Within HSE06, Sc2Ta4O2Se11 (P-1) is found to have a calculated band gap of 1.00 eV.
AcNbO4 (Cmc21) was studied in HSE06, where its calculated least direct gap equals 4.49 eV, its density equals 7.52 g/cm³ and its energy above competing phases equals 25 meV/atom.